Computed values

Ag2 B2 S3 Se1 [P1, no. 1], 42% unlike-species pairs, P1 ordering by optB88-vdW (remark: doubtful: it includes the strain energy of another functional's geometry) -> energy relative to the C2 ordering with 46% unlike pairs 3.513 meV per atom